Computed values

r²SCAN predicts that GaAl2As3 (space group #9) has an isochoric heat capacity (50 K) of 33.0 J/(mol K), an isochoric heat capacity (100 K) of 75.0 J/(mol K), an isochoric heat capacity (200 K) of 118.8 J/(mol K), an isochoric heat capacity (298 K) of 133.8 J/(mol K), an isochoric heat capacity (600 K) of 145.2 J/(mol K) and an isochoric heat capacity (1000 K) of 148.2 J/(mol K).
r²SCAN gives CaFeCuC (space group #129) an energy above hull of 204 meV/atom, a cohesive energy of 4.51 eV/atom, a states at Fermi level of 0.48 per eV per atom, an unenhanced Sommerfeld coefficient of 4.56 mJ/(mol K²) and a density of 4.90 g/cm³.